Computed values

Q: What does r²SCAN give for lanthanum in P6/mmm?
A: The elastic stiffness C11 is 38.9 GPa, the elastic stiffness C12 is 29.9 GPa, the elastic stiffness C13 is 13.1 GPa, the elastic stiffness C33 is 46.2 GPa and the elastic stiffness C44 is 7.5 GPa.

Task: estimate the HSE06 + spin-orbit coupling result for conduction electrons in ordered Hg0.5Zn0.5Se in Cm.
Answer: thermopower S with 1e+18 carriers/cm³ at 600 K -268 μV/K and thermopower S with 1e+19 carriers/cm³ at 600 K -109 μV/K

Task: estimate the GGA-PBEsol result for B5P2AsBiSb in P1.
Answer: mean atomic volume 14.5 Å³ per atom

Q: What does r2SCAN with HSE06 band edges give for a Zr vacancy defect (VZr) in ZrZnBi2O6 in R3 (remark: further charges may be stable)?
A: The unpaired-electron count n_unp at a net charge of +1 is 1, the unpaired-electron count n_unp at a net charge of 0 is 2 and the unpaired-electron count n_unp at a net charge of -4 is 0.00.

Task: estimate the r²SCAN result for Zn3Pd in Pmmn.
Answer: shear modulus 43.2 GPa, Young's modulus 117 GPa, Poisson coefficient 0.35, density ρ 9.06 g/cm^3, bulk modulus of elasticity 130 GPa and AU 0.93

Task: estimate the r²SCAN result for Cr2YO6 in P-31m.
Answer: magnetic ordering (Curie) temperature 641 K, mean-field critical temperature 1020 K, ΘCW 1020 K and magnon bandwidth 689 meV

Task: estimate the r²SCAN result for BaCaPt2As2 in P-3m1.
Answer: number of 4p electrons per arsenic atom in filled states 4.1 and occupied As 4p band centre relative to EF -3.15 eV

Q: What does r²SCAN give for Ba6Au3N2 in I4/mmm?
A: The real part of the dielectric constant at a wavelength of 633 nm is 1.4 and the imaginary dielectric function ε2(633 nm) is 4.6.